First-principles data

Task: estimate the r2SCAN+rVV10 result for Eu(SH)Br (P63mc).
Answer: conduction-band effective mass 0.68 mₑ

Q: What does r2SCAN+D3(BJ)-ATM give for Cs$_4$BeAs$_2$ (R-3m) (using the Cs$_4$BeP$_2$ cell parameters)?
A: The lowest Γ-point phonon frequency excluding acoustic modes (imaginary reported as negative) is 30.48 cm⁻¹, the orientationally averaged electronic relative permittivity ε$_r$,∞ is 4.738 and the long-wavelength index of refraction (isotropic average) is 2.177.

Task: estimate the r²SCAN result for Mg$_3$Cu$_2$Zn$_2$P$_4$ (P-3m1).
Answer: bulk modulus 87 GPa

Q: What does optPBE-vdW give for Pt$_3$S$_2$Se$_2$Te$_2$ (Cm) (remark: doubtful: it relaxed to a cell whose proportions differ from the given one's by over 8%)?
A: The ΔE$_f$ is -0.37 eV atom⁻¹.

Q: What does r²SCAN give for BaSr5O6 (C2/m)?
A: The second-order elastic constant C$_{46}$ is 4.9 GPa.

Task: estimate the r²SCAN result for wadeite-type Rb$_2$HfSi$_3$O$_9$.
Answer: E above hull 0.0 meV per atom, cohesive energy 6.25 eV atom⁻¹, theoretical density 4.36 g cm⁻³ and formation enthalpy with spin-orbit coupling -3.088 eV atom⁻¹

Task: estimate the r²SCAN result for HfPdPtAl (F-43m).
Answer: L* 67, CIE 1976 a* coordinate 4, CIE b* 1 and CIELAB chroma C* 4

Q: What does r2SCAN+rVV10 give for C26H27NO4 (P1)?
A: The average QTAIM charge of C is 0.17 e, the average QTAIM charge of H is 0.05 e, the average QTAIM charge of O is -1.18 e and the average QTAIM charge of N is -1.09 e.

Task: estimate the r2SCAN with HSE06 band edges result for Zr incorporated on the Y sublattice in beta-Y(BH$_4$)$_3$ (remark: further charges may be stable).
Answer: FWHM at room temperature of the luminescence from hole capture by a centre of charge 0 0.69 eV

Q: What does r²SCAN give for Cu$_2$Au$_5$Zn$_2$ (C2/m)?
A: The bare plasma frequency ω$_{pl}$ is 6.84 eV, the rms electron group velocity at E$_F$ is 10.2 ×10⁵ m/s, the ρ$_0$ × λ is 11.3 ×10⁻¹⁶ Ω m², the ω$_p$,min is 6.20 eV, the largest intraband plasma frequency is 7.51 eV and the electrical resistivity times electron mean free path (ρ·λ) for transport along the best axis is 9.79 ×10⁻¹⁶ Ω m².

Task: estimate the HSE result for Ca$_6$PtAg (Amm2) (uniaxial ε_[010] = +2.25%, ε$_⊥$ = 0).
Answer: N(E) within ~0.2 eV of E$_F$ 0.594 states/eV per atom, elastic strain energy 2.357 meV per atom and uniaxial stress σ (positive in tension) 0.964 GPa

Task: estimate the r2SCAN+rVV10 result for amorphous Al55Hf45 oxide (remark: a learned potential made the glass).
Answer: mass per unit volume 6.49 g cm⁻³